Calculated properties

formula	symmetry	functional	remark	result
Au3Rb2CsSb2	C2/m	PET-MAD-S 1.6 (machine-learned potential)	-	unit-cell volume 546.0 Å³; number of atoms in the cell 16
Ni2RhPdAsP	P4mm	HSEsol	-	unit-cell volume (Z = 1) 74.11 Å³; volume per atom 12.35 Å³
Ag4LiF5	I4/m	PBEsol	-	unit-cell volume 247.8 Å³; number of atoms in the cell 20
Fe5BSi2	I4/mcm	PBEsol	-	unit-cell volume (Z = 4) 320.7 Å³
Cs3BrI2	P-3m1	HSE12	-	unit-cell volume 335.9 Å³; number of atoms in the cell 6; volume per atom 55.99 Å³
SnIn2Au4Sb	Pmm2	HSE06	-	unit-cell volume (Z = 1) 174.2 Å³; volume per atom 21.77 Å³
Ni8AgBe3Si4	Pm-3m	r²SCAN	-	unit-cell volume 167.2 Å³; number of atoms in the cell 16; volume per atom 10.45 Å³
YNaTe4O10	P4_2/nbc	BLYP	-	unit-cell volume 1187 Å³; number of atoms in the cell 64
Ti4CdInC2	P-6m2	r²SCAN	-	unit-cell volume 119.8 Å³; number of formula units Z 1
ZnNiIrTi	I-4m2	r²SCAN	-	unit-cell volume (Z = 2) 106.3 Å³
SnFe2Mn	Fm-3m	SevenNet-l3i5 (machine-learned potential)	not the ground state	unit-cell volume (Z = 4) 214.3 Å³
W8VBa7O32	P1	B3LYP	-	unit-cell volume (48 atoms) 821.8 Å³; volume per atom 17.12 Å³
Ti2TaHfO8	Cmmm	PBEsol	-	unit-cell volume (24 atoms) 271.9 Å³
In2Cu2AgNi3	R3m	MACE-MPA-0 (machine-learned potential)	-	unit-cell volume (hexagonal axes) 346.2 Å³; number of formula units Z 3
ZnBa2TeO6	Fm-3m	revTPSS	-	unit-cell volume (40 atoms) 547.1 Å³
AuCsC2	P4/mmm	HSE06	-	unit-cell volume 122.1 Å³; number of atoms in the cell 4